* face-centered cubic Li: PBEsol (remark: doubtful) mode-averaged Grüneisen parameter at T = 300 K 0.808; vs expt.: Li (bcc, Im-3m): Grüneisen parameter = 0.9
* galena (PbS): LDA (remark: doubtful) mode-averaged Grüneisen parameter at T = 300 K 2.149; vs expt.: Grüneisen parameter = 2 (NaCl type)
* rock-salt PbSe [Fm-3m, cubic], pressure: 6 GPa: PBE (remark: doubtful) mode-averaged Grüneisen parameter at T = 300 K 1.608; vs expt.: PbSe (NaCl type, Fm-3m) at ambient pressure: Grüneisen parameter = 1.65
* NaLi3S2 [Pn-3m]: PBEsol (remark: doubtful) mode-averaged Grüneisen parameter at T = 300 K 1.384